Q: What does DFT-r2SCAN give for CrPd2Cu2 [C2/m]?
A: The net magnetic moment is 0.0 μB per atom.

Q: What does r2SCAN+U ΔSCF, scaled to measurement give for LiSr2Mg2ScN4 [P21, #4]?
A: The estimated energy of Ce³⁺'s lowest 4f-5d absorption is 1.66 eV.

Task: estimate the DFT-r2SCAN result for YCuO3 [P63cm, #185].
Answer: sunlight absorbed by an opaque piece 70 %, daylight through a 10 nm film 59 %, width of hyperbolic range 0.00 eV and mean interband ε2 from 800 to 2500 nm 6.6

Task: estimate the DFT-PBEsol result for SrCuSn [P63/mmc, #194] (on the lattice of SrCuGe).
Answer: density of states within about 0.2 eV of the Fermi level 0.676 states/eV per atom

Q: What does DFT-PBEsol give for tetragonal BaFe2As2 [I4/mmm, #139]?
A: The shear modulus is 43 GPa and the Young's modulus is 109 GPa.

Q: What does DFT-r2SCAN give for Pd5Au2Bi [I4/mmm, #139]?
A: The electrons per atom (filled shells, Pd 4d) is 9.4, the band centre from the Fermi level (filled shells, Pd 4d) is -2.59 eV, the electrons per atom (filled shells, Au 5d) is 9.7, the band centre from the Fermi level (filled shells, Au 5d) is -4.11 eV, the electrons per atom (filled shells, Bi 6s) is 1.7 and the band centre from the Fermi level (filled shells, Bi 6s) is -11.60 eV.

Q: What does DFT-r2SCAN give for TiVGeC [P-6m2, #187]?
A: The field gradient Vzz (Ti) is 1.34 ×10²¹ V/m², the field gradient's asymmetry (Ti) is 0.00, the quadrupole coupling size (Ti) is 7.99 MHz, the highest NQR line (Ti) is 1.71 MHz, the field gradient Vzz (V) is 0.20 ×10²¹ V/m² and the field gradient's asymmetry (V) is 0.00.

Q: What does r2SCAN+U give for Li3Mn3TiO8 [P-1, #2]?
A: The energy above hull is 66 meV/atom and the density is 4.03 g/cm³.

Q: What does DFT-r2SCAN give for Ba2PdPt4Sn3 [P-4m2]?
A: The mean Bader charge (Ba) is 1.32 e, the mean Bader charge (Pd) is -0.25 e, the mean Bader charge (Pt) is -1.03 e and the mean Bader charge (Sn) is 0.58 e.

Q: What does r2SCAN+rVV10 with HSE06 band edges give for a substitutional F impurity at the Se site in RbAgSe4 [P212121, #19] (site 4a at 0.19 0.86 0.1, in the growth that favours it most) (remark: further charges may be stable)?
A: The formation energy with Fermi level at valence band top (charge +1) is 1.43 eV, the formation energy with Fermi level at valence band top (charge 0) is 1.80 eV and the formation energy with Fermi level at valence band top (charge -1) is 2.70 eV.

Task: estimate the DFT-r2SCAN result for the (210) surface of AlPO4 [P-43m, #215].
Answer: surface ionization energy 7.7 eV

Task: estimate the DFT-HSE06 result for a substitutional In impurity at the vanadium site in Ti2VO6 [C222, #21] (1 in 4).
Answer: substitution energy 3.5 eV

Task: estimate the DFT-r2SCAN result for Y4AgGa3 [P4/mmm, #123].
Answer: width of hyperbolic range 0.00 eV and mean interband ε2 from 800 to 2500 nm 28

Task: estimate the PET-OMAD-S (machine-learned potential) result for Sc3InAlN5 [R3m].
Answer: lowest optical phonon at the zone centre (negative if imaginary) 98.52 cm⁻¹, mean lattice thermal conductivity at 300 K 8.982 W/(m K), lattice thermal conductivity across the c axis at 300 K 10.19 W/(m K), lattice thermal conductivity along the c axis at 300 K 6.573 W/(m K) and mean lattice thermal conductivity at 300 K with a single isotope of each element 8.987 W/(m K)

Task: estimate the DFT-r2SCAN result for the 1s core orbital of oxygen in Sr2Ta2O7 [Cmcm, #63] (reference: IrO2, in space group 136).
Answer: binding energy from the valence band top 528.02 eV, binding energy shift -1.98 eV, initial state part of the shift -3.53 eV and screening part of the shift 1.55 eV

Task: estimate the DFT-PBEsol result for zinc-blende ZnO (+4.5% uniaxial strain along [001], other dimensions held).
Answer: energy relative to the unstrained cell 10.38 meV/atom and uniaxial stress, positive in tension 7.440 GPa

Task: estimate the r2SCAN+U result for CoFe3Sb2(PO4)6 [R3, #146].
Answer: electrons per atom (filled shells, Co 3d) 6.8, band centre from the valence band top (filled shells, Co 3d) -4.79 eV, electrons per atom (filled shells, Fe 3d) 5.6, band centre from the valence band top (filled shells, Fe 3d) -5.71 eV, electrons per atom (filled shells, Sb 5s) 1.7 and band centre from the valence band top (filled shells, Sb 5s) -6.05 eV

Task: estimate the r2SCAN+U result for BaCo2(PO4)2 [R-3] (at 600 K).
Answer: frequency below which heat is carried (50%) 68 cm-1 and frequency below which heat is carried (90%) 295 cm-1

Q: What does r2SCAN+rVV10 with HSE06 band edges give for a Cd self-interstitial in CsNiCl3-type CsCdBr3 (in the growth that favours it most) (remark: further charges may be stable)?
A: The formation energy with Fermi level in mid gap is 1.65 eV.

Q: What does DFT-r2SCAN give for the (131) surface of SrCa5O6 [C2/m, #12]?
A: The surface ionization energy is 4.1 eV.

Q: What does DFT-r2SCAN give for Ni4Au2Sn7 [C2/m, #12]?
A: The states at the Fermi level is 0.34 per eV per atom.

Task: estimate the DFT-r2SCAN result for Ta3S2 [Aem2, #39] (at 600 K).
Answer: median speed (heat carriers along the worst direction) 1.7 km/s and median lifetime (heat carriers along the worst direction) 27 ps

Q: What does HISS give for a sheet of ScI3 [R-3] (1 layer)?
A: The theoretical band gap is 3.7 eV.

Task: estimate the DFT-r2SCAN result for GaPO4 [R-3].
Answer: electrons per atom (filled shells, Ga 4s) 0.5, band centre from the valence band top (filled shells, Ga 4s) -7.39 eV, electrons per atom (filled shells, Ga 4p) 0.8, band centre from the valence band top (filled shells, Ga 4p) -4.42 eV, electrons per atom (filled shells, P 3p) 1.0 and band centre from the valence band top (filled shells, P 3p) -4.75 eV

Task: estimate the MACE-MPA-0 (machine-learned potential) result for V2MoZn [P4/nmm, #129].
Answer: bulk modulus 174 GPa

Task: estimate the DFT-HSE06 result for a substitutional W impurity in Au [Fm-3m, #225] (1 in 27).
Answer: substitution energy 3.2 eV

Q: What does B3LYP give for pseudo-hollandite TlCr5Se8?
A: The spin moment of Cr is 3.02 μB.

Task: estimate the DFT-r2SCAN result for V2FePt8 [C2/m, #12].
Answer: sizes of spin moments (with spin-orbit coupling, V) 1.11 μB, sizes of spin moments (with spin-orbit coupling, Fe) 3.46 μB and net spin moment (with spin-orbit coupling) 1.90 μB per formula unit

Task: estimate the MGGAC result for MoS2 [P63mc, #186].
Answer: theoretical band gap 0.0 eV

Task: estimate the DFT-HSE06 result for a random alloy of Bi2Te2Se0.133S0.867 [R-3m].
Answer: theoretical band gap 0.8 eV

Q: What does WC give for Ba3Ca [P4/mmm, #123]?
A: The volume is 49 Å³ per atom.

Task: estimate the DFT-r2SCAN result for Sc6Ir7Ga16 [Fm-3m, #225].
Answer: electrons per atom (filled shells, Sc 3d) 1.9, band centre from the Fermi level (filled shells, Sc 3d) -2.29 eV, electrons per atom (filled shells, Ir 5d) 8.0, band centre from the Fermi level (filled shells, Ir 5d) -3.30 eV, electrons per atom (filled shells, Ga 4s) 1.1 and band centre from the Fermi level (filled shells, Ga 4s) -7.40 eV